First-principles data

compound	symmetry	functional	result
Pb₂BiNbO₆	Amm2	r2SCAN	unit-cell volume 339.9 Å³; number of atoms in the cell 20
rock-salt VH	Fm-3m	r2SCAN	unit-cell volume (8 atoms) 60.53 Å³
Hg₄SSeTe₂	P3m1	PBEsol	unit-cell volume 247.0 Å³; number of formula units Z 1; volume per atom 30.87 Å³
CaCdGeSe₃	P6̄	r2SCAN	unit-cell volume 158.7 Å³; number of atoms in the cell 6
β-TiPt	-	r2SCAN+rVV10	unit-cell volume 31.28 Å³; number of formula units Z 1
Y₂Ga₃Al₃	R3̄m	PBEsol	unit-cell volume (hexagonal axes, 48 atoms) 902.9 Å³; volume per atom 18.81 Å³
HfNb₂Si₂C₅	R3m	PET-OMAD-S (machine-learned potential)	unit-cell volume (hexagonal axes, Z = 3) 386.6 Å³; volume per atom 12.89 Å³
Y₁₀PN	P2/m	r2SCAN	unit-cell volume (Z = 1) 351.2 Å³